Computed values

crystal & symmetry & functional & result \\
\hline
Ca3W3N5 & P-1 & DFT-r2SCAN & Ca 3d PDOS at EF (states/eV/Ca atom) 0.14; W 5d PDOS at EF (states/eV/W atom) 0.38; N 2p PDOS at EF (states/eV/N atom) 0.088 \\
SrAu3In6 & P2_1/m & DFT-r2SCAN & Sr 4d PDOS at EF (states/eV/Sr atom) 0.41; Au 5d PDOS at EF (states/eV/Au atom) 0.081; In 5s PDOS at EF (states/eV/In atom) 0.096; In 5p PDOS at EF (states/eV/In atom) 0.41 \\
Mn4ZnInN2 & P-6m2 & DFT-r2SCAN & Mn 3d PDOS at EF (states/eV/Mn atom) 0.34; Zn 3d PDOS at EF (states/eV/Zn atom) 0.007; In 5s PDOS at EF (states/eV/In atom) 0.12; In 5p PDOS at EF (states/eV/In atom) 0.26; N 2p PDOS at EF (states/eV/N atom) 0.17 \\
Ca3Ag2Ge2 & Pbcm & DFT-r2SCAN & Ca 3d PDOS at EF (states/eV/Ca atom) 0.12; Ag 4d PDOS at EF (states/eV/Ag atom) 0.028; Ge 4s PDOS at EF (states/eV/Ge atom) 0.007; Ge 4p PDOS at EF (states/eV/Ge atom) 0.17 \\